Simulation summary

When orthorhombic B7 V1 Y3 in Cmcm, #63 is calculated with DFT-r2SCAN, the unit-cell volume is 516.6 Å³, the number of formula units Z is 4 and the volume per atom is 11.74 Å³.
We ran revTPSS on trigonal Cd1 Mg1 S1 Se1 in P3m1, #156 and found that its unit cell volume is 104.3 Å³ and its number of formula units Z is 1.